Q: What does r²SCAN+rVV10 give for C8H4ClN2OTl in P21/c?
A: The formation energy is 0.04 eV/atom.

Task: estimate the SevenNet-0 (machine-learned potential) result for Nb₂Tl in I4/mmm, no. 139.
Answer: formation energy 0.26 eV/atom

Task: estimate the r²SCAN result for Sc₂ZrC in R-3m, no. 166.
Answer: formation energy -0.32 eV/atom

Task: estimate the r²SCAN result for V₃Ru₄Si in P4/mmm, no. 123.
Answer: formation energy -0.49 eV/atom

Task: estimate the MACE-MPA-0 (machine-learned potential) result for MgZnCu₂N in P4/mmm, no. 123 (remark: doubtful: it relaxed to a cell whose proportions differ from the given one's by over 8%).
Answer: formation energy 0.25 eV/atom

Task: estimate the r²SCAN result for Fe₂Pt in I4/mmm, no. 139.
Answer: formation energy -0.19 eV/atom

Task: estimate the r²SCAN+rVV10 result for strontium thioindate (SrIn₂S₄) in Fddd, no. 70.
Answer: formation energy -1.30 eV/atom

Task: estimate the PET-OMat-S (machine-learned potential) result for KCo2S2 in I4/mmm (remark: doubtful: it relaxed to a cell whose proportions differ from the given one's by over 8%).
Answer: formation energy -0.64 eV/atom

Q: What does r²SCAN+U give for Tl₂U₃TaO₁₂ in P-1, no. 2?
A: The formation energy is -2.85 eV/atom.

Q: What does r²SCAN give for PbCu₂(TeO₃)₂Cl₂ in P2₁, no. 4?
A: The formation energy is -1.06 eV/atom.

Task: estimate the r²SCAN result for Ni₅Pt in Cmmm, no. 65.
Answer: formation energy -0.05 eV/atom

Task: estimate the r²SCAN result for Mo₆ZnSi in Pm-3, no. 200.
Answer: formation energy -0.17 eV/atom

Q: What does r²SCAN give for Hf4IrCu in Cmmm?
A: The formation energy is -0.46 eV/atom.

Q: What does r²SCAN give for Mg₂AuSn in P4/mmm, no. 123?
A: The formation energy is -0.34 eV/atom.

Task: estimate the r²SCAN+rVV10 result for Cs₃LaTm₂Te₆ in C2/m, no. 12.
Answer: formation energy -1.67 eV/atom

Q: What does r²SCAN+rVV10 give for Y₆SnSb₅ in C2/m, no. 12?
A: The formation energy is -1.27 eV/atom.